DFT results

CaVF4 (I41md) / r²SCAN+U / magnetic moment at the V site: 2.28 μ_B
Dy3CuSiS7 (P6_3, #173) / r²SCAN / C11: 139 GPa / C12: 44.2 GPa / C13: 56.8 GPa / C33: 95.5 GPa / C44: 41.5 GPa
cesium thallium chloride Cs2Tl3Cl5 (C2/m, #12), (010) surface, film thickness 6.8 Å / HSEsol / E_vac − E_CBM: 1.59 eV
tetragonal Ba3SiO5(110)/α-BiNbO4(010) heterojunction / r²SCAN+rVV10 with HSE06 band edges / barrier height for holes going from the film to the substrate: 1.08 eV / barrier height for electrons going from the substrate to the film: 1.88 eV
Na-Cd-In compound Na3Cd2In9 (Immm, #71) / Meep, on r²SCAN+rVV10 / photomask dense-line image contrast: 95.7 % / mask ΔBF between two pitches: 21.1 nm
Nd2O2Se (P-3m1, #164), 300 K / r²SCAN / median mean free path of heat-carrying phonons: 47 nm / median speed of heat-carrying phonons: 2.4 km s⁻¹ / median τ of heat-carrying phonons: 20 ps
La-Co-Sn compound La2CoSn (Pnma, #62) / HSE06 / magnetization M: 0.23 Bohr magnetons per atom
Ba4Sr3Ca2 (C2/m) / r²SCAN / maximum ρλ over the transport axes: 80.8 ×10⁻¹⁶ Ω m²